At the DFT-r2SCAN level, InMg<sub>2</sub>Pt<sub>3</sub>Y<sub>3</sub> [Amm2, #38] shows an In quadrupolar coupling constant C<sub>Q</sub> (absolute value) of 63.5 MHz and a max. NQR freq. (In) of 10.5 MHz.
According to DFT-r2SCAN, B<sub>2</sub>Rh<sub>9</sub>Sn<sub>3</sub>Y<sub>3</sub> [P-62m, #189] has a B quadrupolar coupling constant C<sub>Q</sub> (absolute value) of 0.532 MHz and a max. NQR freq. (B) of 0.266 MHz.
According to DFT-r2SCAN, AlCoCuHf [P-3m1, #164] has a Co quadrupolar coupling constant C<sub>Q</sub> (absolute value) of 37.2 MHz, a max. NQR freq. (Co) of 7.92 MHz, a V<sub>zz</sub> at the Cu nucleus of -2.58 ×10²¹ V/m², a copper electric field gradient (EFG) asymmetry parameter of 0.07, a Cu quadrupolar coupling constant C<sub>Q</sub> (absolute value) of 13.7 MHz and a max. NQR freq. (Cu) of 6.87 MHz.
According to DFT-r2SCAN, CCa<sub>2</sub>GeNi<sub>6</sub> [R-3m, #166] has a Ni quadrupolar coupling constant C<sub>Q</sub> (absolute value) of 2.06 MHz, a max. NQR freq. (Ni) of 1.17 MHz, a V<sub>zz</sub> at the Ge nucleus of -10.3 ×10²¹ V/m², a germanium electric field gradient (EFG) asymmetry parameter of 0.00, a Ge quadrupolar coupling constant C<sub>Q</sub> (absolute value) of 48.8 MHz and a max. NQR freq. (Ge) of 8.13 MHz.
According to r²SCAN+rVV10, C<sub>14</sub>H<sub>18</sub>BrClN<sub>2</sub> [P-1, #2] has a Cl quadrupolar coupling constant C<sub>Q</sub> (absolute value) of 4.74 MHz and a max. NQR freq. (Cl) of 2.45 MHz.
According to r²SCAN+U, CuMoO3F2 [P21/m] has a Mo quadrupolar coupling constant C<sub>Q</sub> (absolute value) of 3.66 MHz, a max. NQR freq. (Mo) of 1.01 MHz, a V<sub>zz</sub> at the F nucleus of 9.65 ×10²¹ V/m² and a fluorine electric field gradient (EFG) asymmetry parameter of 0.68.
At the DFT-r2SCAN level, LaPd4Zn8 [I4/mmm] shows a Pd quadrupolar coupling constant C<sub>Q</sub> (absolute value) of 116 MHz and a max. NQR freq. (Pd) of 34.6 MHz.
According to DFT-r2SCAN, TaCuSi [Imma] has a Cu quadrupolar coupling constant C<sub>Q</sub> (absolute value) of 29.5 MHz, a max. NQR freq. (Cu) of 15.1 MHz, a V<sub>zz</sub> at the Si nucleus of 2.35 ×10²¹ V/m² and a silicon electric field gradient (EFG) asymmetry parameter of 0.11.
At the DFT-r2SCAN level, Ga<sub>2</sub>HfNb [Amm2, #38] shows a Nb quadrupolar coupling constant C<sub>Q</sub> (absolute value) of 17.6 MHz and a max. NQR freq. (Nb) of 2.81 MHz.
According to r²SCAN+rVV10, AuBaLaS<sub>3</sub> [Pnma, #62] has a La quadrupolar coupling constant C<sub>Q</sub> (absolute value) of 19.3 MHz and a max. NQR freq. (La) of 4.13 MHz.
According to DFT-r2SCAN, ScHf2InN [P4/mmm] has a Hf quadrupolar coupling constant C<sub>Q</sub> (absolute value) of 3484 MHz, a max. NQR freq. (Hf) of 737 MHz, a V<sub>zz</sub> at the In nucleus of -0.17 ×10²¹ V/m², an indium electric field gradient (EFG) asymmetry parameter of 0.00, an In quadrupolar coupling constant C<sub>Q</sub> (absolute value) of 3.21 MHz and a max. NQR freq. (In) of 0.535 MHz.
At the DFT-r2SCAN level, CuPd<sub>4</sub>Sb [Cmmm, #65] shows a Sb quadrupolar coupling constant C<sub>Q</sub> (absolute value) of 13.9 MHz and a max. NQR freq. (Sb) of 3.73 MHz.